Calculated properties

- ordered Mg0.8Zn0.2S0.2Te0.6Se0.2 (P1, triclinic): DFT (PBEsol) cell volume 284.2 Å³, number of atoms in the cell 10